First-principles data

* CdSn2I6 (C2/m): rVV10 mean distance from I to its 3 nearest neighbours 3.172 Å